Crystal; Symmetry; Case; Theory; Solution energy of Se on the N site [eV]; ΔH_sol(Se on N site) at saturation [eV]; Volume change per Se atom substituting for N [Å^3]
Hf4 N8 Zr3; C2/m, #12; isolated Se impurity; r²SCAN; 1.37; 3.02; 11.3